According to HSE06, Ba₂MnSi₂O₇Cl (P4bm, tetragonal) has a maximum absolute local magnetic moment on Mn (atomic-sphere integration) of 3.28 μ_B.